DFT results

[r2SCAN] AuClO₂Sr₂ (space group R3̄m): electron density of states mass = 2.5 m_e, effective density of conduction states at 300 K = 1e+20 per cm³, distance to the next conduction band = 1.94 eV, hole mass = 10 m_e, hole density of states mass = 20 m_e, effective density of valence states at 300 K = 2.2e+21 per cm³